DFT results

HfTi2N (C2/m)
functional: DFT (r2SCAN)
shear elastic modulus: 93 GPa
Young's modulus E: 233 GPa

Sc3CuIn2 (P4/mmm)
functional: DFT (r2SCAN)
shear elastic modulus: 43.9 GPa
Young's modulus E: 111 GPa
Poisson ratio (ν): 0.26
calculated density: 5.76 g/cc
bulk modulus −V(∂P/∂V): 78.8 GPa
universal anisotropy index A^U: 0.77

tetragonal AgCu3Sr2P4 (P-4m2)
functional: DFT (r2SCAN)
shear elastic modulus: 37.0 GPa
Young's modulus E: 97.6 GPa
Poisson ratio (ν): 0.32
calculated density: 5.63 g/cc
bulk modulus −V(∂P/∂V): 89.5 GPa
universal anisotropy index A^U: 0.48

orthorhombic HfAg2S3 (Cmce)
functional: DFT (r2SCAN)
shear elastic modulus: 22 GPa
Young's modulus E: 61 GPa

InTe3 (Cmcm)
functional: r2SCAN+rVV10
shear elastic modulus: 14.5 GPa
Young's modulus E: 38.9 GPa
Poisson ratio (ν): 0.34
calculated density: 6.73 g/cc
bulk modulus −V(∂P/∂V): 36.0 GPa
universal anisotropy index A^U: 3.2

monoclinic NiY4SeS2 (P2/m)
functional: DFT (r2SCAN)
shear elastic modulus: 43.3 GPa
Young's modulus E: 110 GPa
Poisson ratio (ν): 0.27
calculated density: 5.21 g/cc
bulk modulus −V(∂P/∂V): 79.9 GPa
universal anisotropy index A^U: 0.60

tetragonal GaCaN (P4/nmm)
functional: r2SCAN+rVV10
shear elastic modulus: 59 GPa
Young's modulus E: 145 GPa

orthorhombic Rh5Fe2Ge (Pbam)
functional: DFT (r2SCAN)
shear elastic modulus: 96 GPa
Young's modulus E: 252 GPa

φ-In2Ag (I4/mcm)
functional: DFT (r2SCAN)
shear elastic modulus: 15.3 GPa
Young's modulus E: 42.4 GPa
Poisson ratio (ν): 0.38
calculated density: 8.33 g/cc
bulk modulus −V(∂P/∂V): 60.7 GPa
universal anisotropy index A^U: 0.29

monoclinic PdNi3Ti2HfAs4 (Pm)
functional: DFT (r2SCAN)
shear elastic modulus: 69.3 GPa
Young's modulus E: 180 GPa
Poisson ratio (ν): 0.30
calculated density: 8.39 g/cc
bulk modulus −V(∂P/∂V): 146 GPa
universal anisotropy index A^U: 0.13

CsLaCdTe3 (Cmcm)
functional: DFT (r2SCAN)
shear elastic modulus: 9 GPa
Young's modulus E: 23 GPa

tetragonal La5As4S (I4/m)
functional: DFT (r2SCAN)
shear elastic modulus: 44 GPa
Young's modulus E: 110 GPa

hexagonal Mn6TbGe6 (P6/mmm)
functional: DFT (r2SCAN)
shear elastic modulus: 96 GPa
Young's modulus E: 233 GPa

tetragonal AgIrHf4 (P4/mmm)
functional: DFT (r2SCAN)
shear elastic modulus: 61 GPa
Young's modulus E: 160 GPa

hexagonal LiEu4C3N6I3 (P6_3/mmc)
functional: DFT (r2SCAN)
shear elastic modulus: 17.1 GPa
Young's modulus E: 45.8 GPa
Poisson ratio (ν): 0.34
calculated density: 5.52 g/cc
bulk modulus −V(∂P/∂V): 45.9 GPa
universal anisotropy index A^U: 0.42

TbRuGe (Pnma)
functional: DFT (r2SCAN)
shear elastic modulus: 51.7 GPa
Young's modulus E: 137 GPa
Poisson ratio (ν): 0.33
calculated density: 9.86 g/cc
bulk modulus −V(∂P/∂V): 132 GPa
universal anisotropy index A^U: 0.36

hexagonal Pd9Zr3Rb2P7 (P-6)
functional: r2SCAN+rVV10
shear elastic modulus: 54 GPa
Young's modulus E: 139 GPa

monoclinic Ti4K4OI12 (Cm)
functional: r2SCAN+U+rVV10
shear elastic modulus: 5.3 GPa
Young's modulus E: 14.3 GPa
Poisson ratio (ν): 0.36
calculated density: 4.15 g/cc
bulk modulus −V(∂P/∂V): 16.7 GPa
universal anisotropy index A^U: 3.9

orthorhombic CuRbBr2 (Cmcm)
functional: r2SCAN+rVV10
shear elastic modulus: 9 GPa
Young's modulus E: 25 GPa

rhombohedral ZnIrSr2 (R3m)
functional: r2SCAN+rVV10
shear elastic modulus: 11.2 GPa
Young's modulus E: 29.7 GPa
Poisson ratio (ν): 0.33
calculated density: 5.62 g/cc
bulk modulus −V(∂P/∂V): 23.0 GPa
universal anisotropy index A^U: 4.0

Ca4Pd2Ag5 (P2/m)
functional: DFT (r2SCAN)
shear elastic modulus: 20.1 GPa
Young's modulus E: 53.8 GPa
Poisson ratio (ν): 0.34
calculated density: 6.03 g/cc
bulk modulus −V(∂P/∂V): 54.5 GPa
universal anisotropy index A^U: 0.50

orthorhombic MoCa3N4 (Pmn2_1)
functional: DFT (r2SCAN)
shear elastic modulus: 30.5 GPa
Young's modulus E: 82.0 GPa
Poisson ratio (ν): 0.35
calculated density: 3.46 g/cc
bulk modulus −V(∂P/∂V): 81.7 GPa
universal anisotropy index A^U: 2.5

tetragonal BeNb5Si2 (I4/mcm)
functional: DFT-PBEsol
shear elastic modulus: 93 GPa
Young's modulus E: 241 GPa

Sr2AgCuO4 (P4/mmm)
functional: DFT (r2SCAN)
shear elastic modulus: 59.5 GPa
Young's modulus E: 152 GPa
Poisson ratio (ν): 0.27
calculated density: 6.10 g/cc
bulk modulus −V(∂P/∂V): 105 GPa
universal anisotropy index A^U: 0.99

monoclinic GaCuLa (C2/m)
functional: DFT (r2SCAN)
shear elastic modulus: 26.7 GPa
Young's modulus E: 69.6 GPa
Poisson ratio (ν): 0.30
calculated density: 6.99 g/cc
bulk modulus −V(∂P/∂V): 55.3 GPa
universal anisotropy index A^U: 1.1

monoclinic C13H9CoNO5 (C2/c)
functional: r2SCAN+rVV10
shear elastic modulus: 9.8 GPa
Young's modulus E: 26.6 GPa
Poisson ratio (ν): 0.35
calculated density: 1.72 g/cc
bulk modulus −V(∂P/∂V): 22.6 GPa
universal anisotropy index A^U: 4.9

orthorhombic SnMnCaO4 (Pmc2_1)
functional: r2SCAN+U
shear elastic modulus: 70 GPa
Young's modulus E: 181 GPa

monoclinic Ag2MnFe2P3O12 (C2/c)
functional: r2SCAN+U
shear elastic modulus: 48.2 GPa
Young's modulus E: 129 GPa
Poisson ratio (ν): 0.33
calculated density: 4.88 g/cc
bulk modulus −V(∂P/∂V): 127 GPa
universal anisotropy index A^U: 0.33

triclinic Sn11Ni10K18O40 (P1)
functional: r2SCAN+U
shear elastic modulus: 54 GPa
Young's modulus E: 138 GPa

orthorhombic AuMg2Sr (Cmcm)
functional: DFT (r2SCAN)
shear elastic modulus: 21 GPa
Young's modulus E: 53 GPa

tetragonal Ga2BeSiN4 (I-4)
functional: DFT (r2SCAN)
shear elastic modulus: 145 GPa
Young's modulus E: 355 GPa

orthorhombic AlTi (Cmcm)
functional: DFT (r2SCAN)
shear elastic modulus: 65.4 GPa
Young's modulus E: 166 GPa
Poisson ratio (ν): 0.27
calculated density: 3.80 g/cc
bulk modulus −V(∂P/∂V): 122 GPa
universal anisotropy index A^U: 1.2
expt.: AlTi (P4/mmm): shear modulus = 66 GPa, Young's modulus = 176 GPa; AlTi (γ, P4/mmm): Poisson's ratio = 0.238, density = 3.7 g/cm³, bulk modulus = 111 GPa